DFT results

Crystal; Symmetry; Functional; Peak p-type ZT at 600 K with the lattice thermal conductivity scaled from 300 K
Mg(OH)F (magnesium hydroxyfluoride); #62; derived from AMSET without the carriers' screening of phonons (r2SCAN's bands fitted to HSE06's, with spin-orbit coupling), and from the phonons' Boltzmann equation (r2SCAN); 0.0217